Simulation summary

Calculations on KAuZrS3 (P2_1/m) with DFT (r2SCAN) yield a unit cell volume of 286.3 Å³ and a number of formula units Z of 2.
With MACE-MPA-0 (machine-learned potential), we obtain for CsCrS2 (R-3m) a unit cell volume (hexagonal axes, 12 atoms) of 274.9 Å³ and a volume per atom of 22.91 Å³.
With DFT-LDA, we obtain for Cd4HgSSe4 (R3m) a unit cell volume (hexagonal axes, 30 atoms) of 791.0 Å³ and a volume per atom of 26.37 Å³.
With PET-OMAD-S (machine-learned potential), we obtain for PdAg2Se (Cmcm) a unit cell volume (16 atoms) of 281.9 Å³.